Q: What does PBEsol give for A15 Mo3Al (Pm-3n)?
A: The electron-phonon coupling constant λ is 0.291 and the electrons' mean free path at 300 K is 7.983 nm.

Q: What does PBEsol give for orthorhombic CaZnSi (Imma) (keeping the CaAlSi lattice)?
A: The electron-phonon coupling constant λ is 0.512 and the electrons' mean free path at 300 K is 7.196 nm.